Computed values

[r²SCAN+rVV10] Tl4CdI6 [P4/mnc]: formation energy = -0.74 eV/atom
[r²SCAN+rVV10] SnSbAs2 [Cm, no. 8] (remark: metallic, and in good metals electrons carry most of the heat): electronic thermal conductivity by Wiedemann Franz at 300 K (PBEsol) = 47 W/(m K), bulk over shear modulus = 3.45, longitudinal sound speed = 3.37 km/s, transverse sound speed = 1.54 km/s, mean sound speed = 1.74 km/s, Debye temperature = 178 K, minimum lattice thermal conductivity = 0.42 W/(m K)
[r2SCAN meta-GGA] RuMnMg2As2 [Ibam, no. 72]: field gradient Vzz (As) = -9.32 ×10²¹ V/m², field gradient's asymmetry (As) = 0.62, quadrupole coupling size (As) = 70.1 MHz, highest NQR line (As) = 37.2 MHz
[DFT-LDA] AuBa [Pnma, no. 62], uniaxial ε_[010] = +1.5%, ε⊥ = 0: density of states within about 0.2 eV of the Fermi level = 0.616 states/eV per atom, energy relative to the unstrained cell = 1.550 meV/atom, uniaxial stress, positive in tension = 1.073 GPa
[r²SCAN+rVV10] GeBr2 [Cmce, no. 64]: energy above hull = 20 meV/atom, cohesive energy = 2.88 eV/atom, density = 4.35 g/cm³
[GGA-PBEsol] Pd2Cl5F3 [Cm, no. 8], -2.4% (001) biaxial strain: lowest optical phonon at the zone centre (negative if imaginary) = 46.87 cm⁻¹
[r²SCAN + SOC] Ba2P7Cl [P21/m, no. 11]: valence spin splitting = 0.00 meV, valence spin splitting coefficient α = 0.00 eV Å, conduction spin splitting = 0.00 meV, conduction spin splitting coefficient α = 0.00 eV Å
[r²SCAN+U] VYF7 [P21/c, no. 14], for T = 300 K: median free path (heat carriers) = 15 nm, median speed (heat carriers) = 3.0 km/s, median lifetime (heat carriers) = 4.2 ps
[r2SCAN meta-GGA] GaBiSr2O6 [I4/m, no. 87]: electron density of states mass = 0.34 m_e, effective density of conduction states at 300 K = 5e+18 per cm³, hole mass = 2.2 m_e, hole density of states mass = 9.3 m_e, effective density of valence states at 300 K = 7.1e+20 per cm³, distance to the next valence band = 0.00 eV
[r²SCAN + SOC] CdAg2GeTeSe3 [Cm, no. 8], holes (remark: The undoped crystal's own electrons and holes change the coefficient by 10 μV/K or more up to 10¹⁸ per cm³ at 300 K, up to 10¹⁹ at 600 K and up to 10²⁰ at 900 K, and the second set's often at heavier doping and lower temperature too. Those values, of which some even have their sign reversed, hang on the gap, and on giving electrons and holes the same relaxation time. r2SCAN usually makes a gap too narrow. HSE06 gives these bands a gap of 0.65 eV): Seebeck coefficient at 900 K (doping 1e+18 per cm³) = -74 μV/K, Seebeck coefficient at 900 K (doping 1e+19 per cm³) = 18 μV/K, Seebeck coefficient at 900 K (doping 1e+20 per cm³) = 270 μV/K, Seebeck coefficient at 900 K (doping 1e+21 per cm³) = 132 μV/K
[r2SCAN meta-GGA] AuMgSr2 [P4/mmm, no. 123], (110) surface, 8.1 Å thick: calculated band gap = 0.00 eV
[r²SCAN+rVV10 with HSE06 band edges] trigonal SiO2(10-10) deposited on Li2O(111): valence offset (film less substrate) = -1.58 eV, conduction offset (film less substrate) = -0.378 eV
[r2SCAN meta-GGA] Al6CuRu5 [Immm, no. 71]: permittivity at 633 nm (ε1) = 1.7, permittivity at 633 nm (ε2) = 13
[r²SCAN+rVV10 with HSE06 band edges] Ag3K3As2 [R-3m, no. 166], missing potassium atom (V_K), 3a site (0, 0, 0), most favorable growth conditions for the defect: formation energy with Fermi level in mid gap = 0.70 eV
[r²SCAN+rVV10] PtY4PTe2 [P2/m, no. 10]: mean Bader charge (Y) = 1.76 e, mean Bader charge (Pt) = -2.26 e, mean Bader charge (P) = -2.01 e, mean Bader charge (Te) = -1.40 e
[r²SCAN+rVV10] AlCo2Ta2Sb [I-42d, no. 122]: shear modulus = 107 GPa, Young's modulus = 270 GPa
[HSE06 hybrid DFT] AmAl3CaO7 [P21, no. 4]: calculated least direct gap = 3.44 eV
[r²SCAN shifted to the HSE06 gap] PdTlF6 [P-1, no. 2]: refractive index at long wavelengths = 1.84, electronic permittivity = 3.38, refractive index at 589 nm = 1.94, birefringence at long wavelengths = 0.128, birefringence at 589 nm = 0.193, onset of direct absorption at 1 per μm = 2.71 eV
[r2SCAN meta-GGA] MgH2Se2O8 [P21/c]: quadrupole coupling size (H) = 0.200 MHz, highest NQR line (H) = 0.160 MHz, field gradient Vzz (Se) = 7.88 ×10²¹ V/m², field gradient's asymmetry (Se) = 0.33
[r2SCAN meta-GGA] AuSnAs2 [C2/m]: field gradient Vzz (Sn) = 12.7 ×10²¹ V/m², field gradient's asymmetry (Sn) = 0.75, field gradient Vzz (As) = -9.79 ×10²¹ V/m², field gradient's asymmetry (As) = 0.64, quadrupole coupling size (As) = 73.6 MHz, highest NQR line (As) = 39.3 MHz
[r2SCAN meta-GGA] Fe20Nb3B6 [Fm-3m, no. 225]: bulk modulus = 207 GPa
[GGA-PBEsol] AlAgZr [P-6m2, no. 187], -1.5% [0001] uniaxial strain: lowest optical phonon at the zone centre (negative if imaginary) = 108.9 cm⁻¹
[r2SCAN meta-GGA] Pd on CdZnTe2(001): interface energy = 0.0377 J/m²
[GGA-PBEsol] InCuSSe [I212121, no. 24], -2.25% [001] uniaxial strain (remark: without LO-TO splitting): highest zone-center phonon frequency = 299 cm-1
[r2SCAN meta-GGA] Heusler InZrNi2 [Fm-3m, no. 225]: interband ε2 (3 eV) = 14, interband ε2 (5 eV) = 9.5
[r²SCAN + SOC] SnZnRb2Se4 [I-42m, no. 121]: valence spin splitting = 0.00 meV, conduction spin splitting = 0.00 meV
[PBEsol+SOC] VCsS2 [C2/c, no. 15]: density of states within about 0.2 eV of the Fermi level = 0.626 states/eV per atom, largest spin moment on one atom = 0.476 μB, largest orbital moment on one atom, in size = 0.003 μB
[r²SCAN+rVV10] YScO3(100) on top of LaN(100): work of separation = 1.04 J/m², shortest distance across = 2.26 Å, interface dipole = 0.627 eV
[r²SCAN+rVV10] ScSbTe [I4/mmm, no. 139] (remark: metallic, and in good metals electrons carry most of the heat): bulk over shear modulus = 1.93, longitudinal sound speed = 4.30 km/s, transverse sound speed = 2.38 km/s, mean sound speed = 2.65 km/s, Debye temperature = 268 K, minimum lattice thermal conductivity = 0.58 W/(m K)
[r²SCAN+rVV10] C2H2N10Rb2 [P21/c, no. 14]: shear modulus = 10.1 GPa, Young's modulus = 26.6 GPa, Poisson ratio = 0.31, density = 2.77 g/cm³, hydrostatic bulk modulus = 21.7 GPa, universal anisotropy index = 1.1
[r2SCAN meta-GGA] Zn11ZrMg [C2/m, no. 12]: states at the Fermi level per eV per atom of its element (Zr 4d) = 1.26, states at the Fermi level per eV per atom of its element (Zn 3d) = 0.006
[r2SCAN meta-GGA] BeLiNaF4 [Pnma, no. 62]: mean on site force constant (Na) = 68 N/m, mean on site force constant (Li) = 55 N/m, mean on site force constant (Be) = 313 N/m, mean on site force constant (F) = 139 N/m